Q: What does r2SCAN give for ScIr5 (Cmmm)?
A: The energy above hull is 56 meV/atom, the cohesive energy is 7.03 eV/atom, the states at Fermi level is 0.82 per eV per atom, the unenhanced Sommerfeld coefficient is 11.64 mJ/(mol K²), the density is 18.8 g/cm³ and the formation energy with spin-orbit coupling is -0.425 eV/atom.

Q: What does r2SCAN give for orthorhombic PtRuCrW (Pmmm)?
A: The energy above hull is 146 meV/atom, the cohesive energy is 5.97 eV/atom, the states at Fermi level is 0.46 per eV per atom, the unenhanced Sommerfeld coefficient is 4.40 mJ/(mol K²), the density is 15.58 g/cm³ and the formation energy with spin-orbit coupling is -0.104 eV/atom.

Task: estimate the r2SCAN result for cubic SnRhRuTi (F-43m).
Answer: energy above hull 76 meV/atom, cohesive energy 5.56 eV/atom, states at Fermi level 0.47 per eV per atom, unenhanced Sommerfeld coefficient 4.44 mJ/(mol K²), density 9.90 g/cm³ and formation energy with spin-orbit coupling -0.636 eV/atom

Task: estimate the r2SCAN result for monoclinic Zn4Au3Mn (C2/m).
Answer: energy above hull 76 meV/atom, cohesive energy 2.58 eV/atom, states at Fermi level 0.27 per eV per atom, unenhanced Sommerfeld coefficient 5.12 mJ/(mol K²), density 12.07 g/cm³ and formation energy with spin-orbit coupling -0.169 eV/atom

Task: estimate the r2SCAN result for cubic NiMoTi2 (Fm-3m).
Answer: energy above hull 0.0 meV/atom, cohesive energy 5.19 eV/atom, states at Fermi level 0.48 per eV per atom, unenhanced Sommerfeld coefficient 4.56 mJ/(mol K²) and density 7.24 g/cm³

Task: estimate the r2SCAN result for orthorhombic Ga8Rh2Ni3 (Cmmm).
Answer: energy above hull 79 meV/atom, cohesive energy 4.09 eV/atom, states at Fermi level 0.43 per eV per atom, unenhanced Sommerfeld coefficient 13.3 mJ/(mol K²) and density 8.16 g/cm³

Task: estimate the r2SCAN result for orthorhombic PdBa3Na2 (Cmmm).
Answer: energy above hull 25 meV/atom, cohesive energy 2.29 eV/atom, states at Fermi level 0.62 per eV per atom, unenhanced Sommerfeld coefficient 8.82 mJ/(mol K²) and density 3.27 g/cm³

Task: estimate the r²SCAN+rVV10 result for monoclinic ZrY5Sb6 (C2/m).
Answer: energy above hull 22 meV/atom, cohesive energy 4.99 eV/atom, states at Fermi level 0.22 per eV per atom, unenhanced Sommerfeld coefficient 6.4 mJ/(mol K²), density 6.14 g/cm³ and formation energy with spin-orbit coupling -1.290 eV/atom

Task: estimate the r2SCAN result for tetragonal Nb3Sr4O10 (I4/mmm).
Answer: energy above hull 11 meV/atom, cohesive energy 6.30 eV/atom, states at Fermi level 0.24 per eV per atom, unenhanced Sommerfeld coefficient 9.7 mJ/(mol K²) and density 5.61 g/cm³

Task: estimate the r2SCAN result for tetragonal Pd6GeBi (P4/mmm).
Answer: energy above hull 61 meV/atom, cohesive energy 4.12 eV/atom, states at Fermi level 0.38 per eV per atom, unenhanced Sommerfeld coefficient 7.20 mJ/(mol K²), density 11.91 g/cm³ and formation energy with spin-orbit coupling -0.251 eV/atom

Task: estimate the r2SCAN result for CaNi5Ge2 (Immm).
Answer: energy above hull 58 meV/atom, cohesive energy 4.45 eV/atom, states at Fermi level 0.53 per eV per atom, unenhanced Sommerfeld coefficient 10.00 mJ/(mol K²) and density 7.16 g/cm³

Q: What does r²SCAN+rVV10 give for MnTa3Te8 (R3m)?
A: The energy above hull is 43 meV/atom, the cohesive energy is 4.42 eV/atom, the states at Fermi level is 0.41 per eV per atom, the unenhanced Sommerfeld coefficient is 11.5 mJ/(mol K²), the density is 8.23 g/cm³ and the formation energy with spin-orbit coupling is -0.379 eV/atom.

Task: estimate the r2SCAN result for MgZrRh (Pnma).
Answer: energy above hull 0.0 meV/atom, cohesive energy 4.86 eV/atom, states at Fermi level 0.59 per eV per atom, unenhanced Sommerfeld coefficient 4.20 mJ/(mol K²) and density 6.66 g/cm³

Q: What does r2SCAN give for hexagonal Ir3Ti5 (P63/mcm)?
A: The energy above hull is 56 meV/atom, the cohesive energy is 6.37 eV/atom, the states at Fermi level is 1.08 per eV per atom, the unenhanced Sommerfeld coefficient is 20.32 mJ/(mol K²), the density is 10.7 g/cm³ and the formation energy with spin-orbit coupling is -0.774 eV/atom.

Q: What does r2SCAN give for orthorhombic Rh2Y3Si2 (Pbcm)?
A: The energy above hull is 0.0 meV/atom, the cohesive energy is 5.67 eV/atom, the states at Fermi level is 0.49 per eV per atom, the unenhanced Sommerfeld coefficient is 8.05 mJ/(mol K²) and the density is 6.18 g/cm³.

Task: estimate the r2SCAN result for monoclinic FeCo2Se4 (C2/m).
Answer: energy above hull 64 meV/atom, cohesive energy 3.76 eV/atom, states at Fermi level 0.27 per eV per atom, unenhanced Sommerfeld coefficient 4.41 mJ/(mol K²) and density 6.67 g/cm³